Computed values

| formula | symmetry | functional | magnetization M [μB per atom] |
|---|---|---|---|
| CoS | P6_3/m | r2SCAN | 0.0 |
| CsPuH2Cl8 | P-1 | r2SCAN+rVV10 | 0.0 |
| NaSrCaGeN3 | C2/m | r2SCANh | 0.0 |
| Tl2UTe3 | C2/m | r2SCAN+rVV10 | 0.0 |
| VMn3Pd12 | P4/mmm | r2SCAN | 1.0 |